Simulation summary

At the DFT (r2SCAN) level, orthorhombic Ca2YGa4 (Immm) shows a reflectance (λ = 450 nm) of 45 %, a reflectance (λ = 550 nm) of 52 %, a reflectance (λ = 633 nm) of 51 % and a reflectance (λ = 650 nm) of 51 %.
At the r²SCAN+rVV10 level, the (0001) surface of Sb2SeS2 (R-3m) (ending in S over Sb, from the bulk band edges) shows a surface EA of 5.1 eV.
According to DFT (r2SCAN), Nb2PS (Pmm2) has a cell volume per atom of 16 Å3/atom.
According to r²SCAN+rVV10, K2FeVS4 (Fddd) has a ΔE_hull of 0.0 meV/atom, a cohesive energy of 4.24 eV atom⁻¹ and a calculated density of 2.66 g/cm^3.
At the r²SCAN+rVV10 level, C4H7ClN2Na2O4S (Imma) shows an energy separation ΔE to the next valence band of 0.37 eV.
According to DFT (r2SCAN), monoclinic Sc6CO3N2 (C2/m) has a modulus of rigidity of 142 GPa, a Young's modulus (Y) of 341 GPa, a Poisson's coefficient ν of 0.20, a calculated density of 4.34 g/cm^3, a B of 192 GPa and an AU of 0.01.
According to r²SCAN+rVV10, C11H14N2O4S (P21) has a formation energy from the elements of -0.3 eV atom⁻¹.
According to r²SCAN+U, monoclinic Sr3YFe2O8 (Cm) has a 300 K effective density of valence-band states NV of 1.1e+20 cm^-3, an energy separation to the next valence band of the same spin of 0.36 eV and an energy spacing ΔE between the α- and β-spin valence-band tops of 0.75 eV.
At the DFT (r2SCAN) level, tetragonal La2Pt4CuGe3 (P-4m2) shows an unscreened Drude ħω_p of 4.13 eV, a lowest of the three principal unscreened plasma energies of 2.63 eV, a lowest plasmon energy of 13.56 eV, a solar absorptance of an opaque sample of 45 %, a visible light transmittance of a 10 nm film of 31 % and a hyperbolic bandwidth of 0.00 eV.
According to hybrid DFT (HSE06), CuMgInTe3 (Cm) has a theoretical band-gap energy of 1.4 eV.
According to r²SCAN+SOC, monoclinic Cu2Al2TeSe3 (C2) has an intrinsic thermopower at 900 K of -556 μV/K.
According to DFT (r2SCAN), tetragonal Sm2MgGe2 (P4/mbm) has a root mean square atomic displacement (Sm, ∥ c, 298 K) of 0.075 Å, a 298 K rms displacement ⟨u_⊥c²⟩^(1/2) of samarium atoms of 0.076 Å, a root mean square atomic displacement (Mg, ∥ c, 298 K) of 0.115 Å, a 298 K rms displacement ⟨u_⊥c²⟩^(1/2) of magnesium atoms of 0.095 Å, a root mean square atomic displacement (Ge, ∥ c, 298 K) of 0.077 Å and a 298 K rms displacement ⟨u_⊥c²⟩^(1/2) of germanium atoms of 0.081 Å.
At the r²SCAN+rVV10 level, monoclinic C6H6CuIN2O (P2_1/c) shows a bulk modulus B0 of 18 GPa.
According to r²SCAN with HSE06 band edges, europium at the tin position (EuSn) in tetragonal Be2SnSiAs4 (I-4) has a zero-phonon energy for electron capture at a centre of charge 0 of 0.89 eV, a lattice relaxation energy for electron capture by the 0 charge state of 0.10 eV, a free-to-bound emission peak (radiative electron capture, initial q = 0) of 0.79 eV and a PL band width W(300 K) for electron capture by the 0 state of 0.17 eV.
At the PET-OMAD-S (machine-learned potential) level, trigonal Pd4Te7Se (P3m1) shows a formation energy from the elements of -0.3 eV atom⁻¹.
According to DFT (r2SCAN), rhombohedral MnSc3Se6 (R-3) has a formation energy from the elements of -1.6 eV atom⁻¹.